Simulation summary

1. Pm-3m ScRh3(100) on Cmcm TiSi2(010): r²SCAN+rVV10 work per unit area to separate the interface into two free surfaces 5.53 J m⁻², shortest distance across the interface 2.28 angstrom, work function of ScRh₃ minus that of TiSi₂ -0.38 eV
2. glassy SiC₀.₆₁₃ (2.555 g/cm3): r²SCAN+rVV10 (remark: a learned potential made the glass) Cahill-Pohl lower limit to the thermal conductivity at room temperature 1.4 W/mK, Cahill-Pohl lower limit to the thermal conductivity at high T 1.9 W/mK, P-wave velocity VP 8.99 km/s, transverse sound velocity 5.76 km/s
3. marcasite FeTe2 (Pnnm), O on Te's site: r²SCAN with HSE06 band edges (remark: further charges may be stable) (+/−) defect level above the top of the valence band 0.40 eV, (+/−) defect level below the bottom of the conduction band 0.69 eV
4. CoTi on amorphous HfSiO4: r²SCAN with HSE06 band edges (remark: a learned potential made the glass; doubtful) hole injection barrier 4.708 eV
5. film of Ni₂B(101) on InGaP₂(001) [zincblende (100)]: r²SCAN+rVV10 (remark: this method failed a lab check: work of separation) work per unit area to separate the interface into two free surfaces 2.33 J m⁻²
6. Ni9CdIn2 (P-3m1): LDA (remark: doubtful: it includes the strain energy of another functional's geometry) enthalpy of formation 0.00 eV per atom
7. GaSn5 (Cmmm): r2SCAN nearest-neighbour Ga–Sn distance 2.99 angstrom, nearest-neighbour Sn–Sn distance 3.27 angstrom
8. monolayer Bi₂Te₂Se stacked on monolayer SnS₂: HSE06 with r²SCAN's spin-orbit shift calculated Eg(SnS₂) 2.46 eV
9. tetragonal Sr₂RuPt₃Ge₄ (P4̄m2): r2SCAN DOS at EF with SOC 0.41 per eV per atom
10. Rb3Au2TlBi2 (Pm): HSE06 calculated band gap 0.19 eV
11. MnFeSe2I (P2): r²SCAN+rVV10 net magnetization 0.00 μ_B/atom
12. tetragonal Mn₂FeN₂ (I4/mmm): r²SCAN+SOC MAE/V 1.66 MJ/m³, MAE 0.18 meV per magnetic atom
13. Lu6IrBr10 (P-1): HSE06 calculated direct band gap 0.52 eV, calculated energy gap including spin-orbit interaction 0.44 eV
14. triclinic InAsO₄·H₂O (P1̄), (001) face, O termination above O and InH, from the bulk band edges: r2SCAN surface electron affinity (EA) 4.66 eV
15. PbTcO3 (Fd-3m): r2SCAN Bader volume averaged over Pb sites 23.8 Å3, Bader volume averaged over Tc sites 10.1 Å3, Bader volume averaged over O sites 11.9 Å3
16. ScZrPd14 (P4/mmm): r2SCAN Bader volume averaged over Sc sites 9.7 Å3, Bader volume averaged over Zr sites 12.1 Å3, Bader volume averaged over Pd sites 16.1 Å3
17. monoclinic Ba₈AuSn₂ (C2/m): r2SCAN n(Sn 5p) per atom summed over filled states 4.4, centre of gravity of the occupied Sn 5p states with respect to the Fermi energy -1.41 eV
18. monoclinic Ir₃Si₅ (P2₁/c), substitutional Al impurity at the Si site (AlSi), Wyck. 4e, frac. coords 0.14 0.11 0.89, defect's lowest-energy growth limit: r²SCAN with HSE06 band edges defect formation energy at the valence band maximum (q = 0) 0.55 eV, defect formation energy at the valence band maximum (q = -1) 0.57 eV
19. orthorhombic HfSi₂GeS₈ (Cmm2): SCAN (remark: doubtful: it includes the strain energy of another functional's geometry) enthalpy of formation -0.58 eV per atom
20. orthorhombic ScCu₂Ga₂ (Immm): r2SCAN n(Sc 3d) per atom summed over filled states 1.9, centre of gravity of the occupied Sc 3d states with respect to the Fermi energy -1.91 eV, n(Cu 3d) per atom summed over filled states 9.7, centre of gravity of the occupied Cu 3d states with respect to the Fermi energy -3.31 eV, n(Ga 4s) per atom summed over filled states 1.2, centre of gravity of the occupied Ga 4s states with respect to the Fermi energy -6.98 eV
21. CaCuPuS3 (Cmcm): r2SCAN modulus of the Pu atomic spin moment with SO coupling 4.51 Bohr magnetons, total spin magnetic moment with spin-orbit coupling 4.84 μB per formula unit
22. orthorhombic Y₂Se₃ (Fddd), temp. 600 K: r²SCAN+rVV10 lattice contribution to the thermal conductivity parallel to a 1.9 W/mK, lattice thermal conductivity along [010] 1.8 W/mK, lattice thermal conductivity along [001] 1.8 W/mK
23. monoclinic Mg₂Si₂As₃P (C2): r2SCAN one-dimensional root-mean-square displacement of arsenic at 0 K 4.3 pm, one-dimensional root-mean-square displacement of arsenic at room temperature 9.2 pm
24. orthorhombic CaPd₂Au₅ (Pbam): r2SCAN Bader volume averaged over Ca sites 11.3 Å3, Bader volume averaged over Pd sites 17.1 Å3, Bader volume averaged over Au sites 19.2 Å3